First-principles data

[GGA-PBEsol] cubic Br3Ca3P (space group Pm-3m, no. 221), uniaxial ε_[001] = -1.5%, ε⊥ = 0: frequency of the lowest Γ-point optical mode (negative values denote imaginary frequencies) = 33.64 cm^-1, mean high-frequency relative permittivity = 5.252, directionally averaged long-wavelength refractive index = 2.292
[r2SCAN+rVV10] trigonal Hf2S3Se3V (space group P3m1, no. 156): frequency of the lowest Γ-point optical mode (negative values denote imaginary frequencies) = -62.58 cm^-1
[r²SCAN] tetragonal PdV8 (space group I4/mmm, no. 139), under 1.5 GPa: frequency of the lowest Γ-point optical mode (negative values denote imaginary frequencies) = 146.2 cm^-1
[SevenNet-l3i5 (machine-learned potential)] hexagonal CrRh2 (space group P6_3/mmc, no. 194): frequency of the lowest Γ-point optical mode (negative values denote imaginary frequencies) = 51.42 cm^-1
[rVV10] trigonal S3Se3VZr2 (space group P3m1, no. 156): frequency of the lowest Γ-point optical mode (negative values denote imaginary frequencies) = -80.88 cm^-1
[r²SCAN] SnSi2Ge3 (space group Cm), +2% biaxial strain in the (001) plane, other dimensions held: frequency of the lowest Γ-point optical mode (negative values denote imaginary frequencies) = 75.40 cm^-1
[r²SCAN] antifluorite K2O: frequency of the lowest Γ-point optical mode (negative values denote imaginary frequencies) = 156.1 cm^-1, directionally averaged lattice thermal conductivity κL at 300 K = 3.920 W/m·K, mean phonon thermal conductivity κph at 300 K, excluding phonon-isotope scattering = 3.935 W/m·K
[GFN1-xTB (tight binding)] InP, +2% biaxial (110) strain at constant perpendicular cell length: frequency of the lowest Γ-point optical mode (negative values denote imaginary frequencies) = 308.2 cm^-1
[r²SCAN] tetragonal GeHf2 (space group I4/mcm, no. 140), uniaxial ε_[110] = +1%, ε⊥ = 0: frequency of the lowest Γ-point optical mode (negative values denote imaginary frequencies) = 90.27 cm^-1
[GGA-PBEsol] trigonal Sc3SeTe2 (space group P-3m1, no. 164): frequency of the lowest Γ-point optical mode (negative values denote imaginary frequencies) = 98.14 cm^-1
[GGA-PBEsol] CuZnGaSe3 (space group Cm): frequency of the lowest Γ-point optical mode (negative values denote imaginary frequencies) = 56.93 cm^-1
[r²SCAN] monoclinic Cu4S3Se3Zr2 (space group Cm, no. 8), -4.5% biaxial (001) strain at constant perpendicular cell length: frequency of the lowest Γ-point optical mode (negative values denote imaginary frequencies) = 35.05 cm^-1